First-principles data

Formula  Symmetry  Theory  Mass density [g/cc]  Energy relative to the most stable decomposition products [meV/atom]  Cohesive energy per atom [eV/atom]
potassium hexafluoroaurate(V)  #148  r2SCAN  4.98  -124  2.89